DFT results

- orthorhombic KTl2CuO2 (#58): r2SCAN+rVV10 unit cell volume 262.7 Å³, number of formula units Z 2, volume per atom 21.89 Å³
- tetragonal MoFeNi2 (#123): SevenNet-0 (machine-learned potential) unit cell volume 47.72 Å³, number of atoms in the cell 4